CsSc2W6Si6N18 (Amm2) / r²SCAN / ρ_calc: 7.01 g/cm³ / crystal binding energy relative to isolated atoms: 6.31 eV atom⁻¹ / DOS at EF: 0.15 per eV per atom